Computed values

[r²SCAN with spin–orbit coupling] HfZrTiNi₃PdAs₄ (No. 6), valence-band holes (remark: The undoped crystal's own electrons and holes change the coefficient by 10 μV/K or more up to 10²⁰ per cm³ at 300 K, up to 10²¹ at 600 K and up to 10²¹ at 900 K, and the second set's often at heavier doping and lower temperature too. Those values, of which some even have their sign reversed, hang on the overlap, and on giving electrons and holes the same relaxation time. r2SCAN can close a real gap. HSE06 gives these bands no gap): highest power factor over relaxation time (300 K) = 3.9 ×10¹⁰ W/(m K² s), highest power factor over relaxation time (600 K) = 3.7 ×10¹⁰ W/(m K² s), highest power factor over relaxation time (900 K) = 1.5 ×10¹⁰ W/(m K² s)
[r²SCAN with spin–orbit coupling] Cu₃VTe₂S₂ (No. 35), electron transport (remark: The undoped crystal's own electrons and holes change the coefficient by 10 μV/K or more up to 10¹⁸ per cm³ at 600 K and up to 10²⁰ at 900 K, and the second set's often at heavier doping and lower temperature too. Those values, of which some even have their sign reversed, hang on the gap, and on giving electrons and holes the same relaxation time. r2SCAN usually makes a gap too narrow): highest power factor over relaxation time (300 K) = 14 ×10¹⁰ W/(m K² s), highest power factor over relaxation time (600 K) = 28 ×10¹⁰ W/(m K² s), highest power factor over relaxation time (900 K) = 35 ×10¹⁰ W/(m K² s)
[HSE06 with spin–orbit coupling] Ag₂HgSiSe₂S₂ (No. 42), electron transport: highest power factor over relaxation time (300 K) = 1.7 ×10¹⁰ W/(m K² s), highest power factor over relaxation time (600 K) = 6.8 ×10¹⁰ W/(m K² s), highest power factor over relaxation time (900 K) = 17 ×10¹⁰ W/(m K² s)
[HSE06 with spin–orbit coupling] Sr₅Nb₄O₁₅ (No. 164), valence-band holes: highest power factor over relaxation time (300 K) = 9.0 ×10¹⁰ W/(m K² s), highest power factor over relaxation time (600 K) = 21 ×10¹⁰ W/(m K² s), highest power factor over relaxation time (900 K) = 27 ×10¹⁰ W/(m K² s)
[r²SCAN with spin–orbit coupling] CuNb₁₃O₃₃ (No. 12), electron transport (remark: The undoped crystal's own electrons and holes change the coefficient by 10 μV/K or more up to 10¹⁸ per cm³ at 900 K, and the second set's often at heavier doping and lower temperature too. Those values hang on the gap, and on giving electrons and holes the same relaxation time. r2SCAN usually makes a gap too narrow. HSE06 gives these bands a gap of 1.95 eV): highest power factor over relaxation time (300 K) = 5.0 ×10¹⁰ W/(m K² s), highest power factor over relaxation time (600 K) = 7.5 ×10¹⁰ W/(m K² s), highest power factor over relaxation time (900 K) = 9.9 ×10¹⁰ W/(m K² s)
[r²SCAN with spin–orbit coupling] BaAu2GeSeS3 (P1), holes (remark: The undoped crystal's own electrons and holes change the coefficient by 10 μV/K or more up to 10¹⁸ per cm³ at 900 K, and the second set's often at heavier doping and lower temperature too. Those values hang on the gap, and on giving electrons and holes the same relaxation time. r2SCAN usually makes a gap too narrow. HSE06 gives these bands a gap of 1.44 eV): highest power factor over relaxation time (300 K) = 3.7 ×10¹⁰ W/(m K² s), highest power factor over relaxation time (600 K) = 9.6 ×10¹⁰ W/(m K² s), highest power factor over relaxation time (900 K) = 16 ×10¹⁰ W/(m K² s)
[HSE06 with spin–orbit coupling] HgSbAs (No. 160), electron transport: highest power factor over relaxation time (300 K) = 9.1 ×10¹⁰ W/(m K² s), highest power factor over relaxation time (600 K) = 30 ×10¹⁰ W/(m K² s), highest power factor over relaxation time (900 K) = 54 ×10¹⁰ W/(m K² s)
[HSE06 with spin–orbit coupling] Cs2UO2Cl4 (C2/m), electrons (remark: The electrons are so heavy that they may hop rather than move in bands, which the calculation assumes): highest power factor over relaxation time (300 K) = 1.9 ×10¹⁰ W/(m K² s), highest power factor over relaxation time (600 K) = 1.0 ×10¹⁰ W/(m K² s), highest power factor over relaxation time (900 K) = 0.72 ×10¹⁰ W/(m K² s)
[r²SCAN with spin–orbit coupling] La₂Ru₃Ge₅ (No. 72), valence-band holes (remark: The undoped crystal's own electrons and holes change the coefficient by 10 μV/K or more up to 10²¹ per cm³ at 300 K, up to 10²¹ at 600 K and up to 10²¹ at 900 K, and the second set's often at heavier doping and lower temperature too. Those values hang on the overlap, and on giving electrons and holes the same relaxation time. HSE06 gives these bands no gap): highest power factor over relaxation time (300 K) = 5.1 ×10¹⁰ W/(m K² s), highest power factor over relaxation time (600 K) = 3.0 ×10¹⁰ W/(m K² s), highest power factor over relaxation time (900 K) = 0.96 ×10¹⁰ W/(m K² s)
[r²SCAN with spin–orbit coupling] Mg₂ZnS₃ (No. 9), electron transport: highest power factor over relaxation time (with a coefficient of at least 100 microvolt per K, 300 K) = 2.1 ×10¹⁰ W/(m K² s), highest power factor over relaxation time (with a coefficient of at least 100 microvolt per K, 600 K) = 5.8 ×10¹⁰ W/(m K² s), highest power factor over relaxation time (with a coefficient of at least 100 microvolt per K, 900 K) = 27 ×10¹⁰ W/(m K² s)
[HSE06 with spin–orbit coupling] Mg₂TaN₃ (No. 12), valence-band holes: highest power factor over relaxation time (300 K) = 12 ×10¹⁰ W/(m K² s), highest power factor over relaxation time (600 K) = 36 ×10¹⁰ W/(m K² s), highest power factor over relaxation time (900 K) = 61 ×10¹⁰ W/(m K² s)
[HSE06 with spin–orbit coupling] Sr₂CrO₅ (No. 12), valence-band holes: highest power factor over relaxation time (300 K) = 14 ×10¹⁰ W/(m K² s), highest power factor over relaxation time (600 K) = 21 ×10¹⁰ W/(m K² s), highest power factor over relaxation time (900 K) = 25 ×10¹⁰ W/(m K² s)
[r²SCAN with spin–orbit coupling] CaLaON (No. 123), valence-band holes (remark: The undoped crystal's own electrons and holes change the coefficient by 10 μV/K or more up to 10¹⁹ per cm³ at 600 K and up to 10²⁰ at 900 K, and the second set's often at heavier doping and lower temperature too. Those values, of which some even have their sign reversed, hang on the gap, and on giving electrons and holes the same relaxation time. r2SCAN usually makes a gap too narrow. HSE06 gives these bands a gap of 0.90 eV): highest power factor over relaxation time (300 K) = 6.6 ×10¹⁰ W/(m K² s), highest power factor over relaxation time (600 K) = 27 ×10¹⁰ W/(m K² s), highest power factor over relaxation time (900 K) = 57 ×10¹⁰ W/(m K² s)
[r²SCAN with spin–orbit coupling] C₁₄H₂₈N₂O₁₂Zn (No. 2), valence-band holes (remark: The holes are so heavy that they may hop rather than move in bands, which the calculation assumes): highest power factor over relaxation time (300 K) = 7.3 ×10¹⁰ W/(m K² s)
[r²SCAN with spin–orbit coupling] Cu2ZnSnS4 (P-42m), holes (remark: The undoped crystal's own electrons and holes change the coefficient by 10 μV/K or more up to 10¹⁸ per cm³ at 300 K, up to 10²⁰ at 600 K and up to 10²⁰ at 900 K, and the second set's often at heavier doping and lower temperature too. Those values, of which some even have their sign reversed, hang on the gap, and on giving electrons and holes the same relaxation time. r2SCAN usually makes a gap too narrow. HSE06 gives these bands a gap of 0.98 eV): highest power factor over relaxation time (with a coefficient of at least 100 microvolt per K, 300 K) = 14 ×10¹⁰ W/(m K² s)
[r²SCAN with spin–orbit coupling] Ca₄V₂O₉ (No. 165), valence-band holes (remark: The holes are so heavy that they may hop rather than move in bands, which the calculation assumes): highest power factor over relaxation time (300 K) = 4.7 ×10¹⁰ W/(m K² s), highest power factor over relaxation time (600 K) = 3.7 ×10¹⁰ W/(m K² s), highest power factor over relaxation time (900 K) = 3.6 ×10¹⁰ W/(m K² s)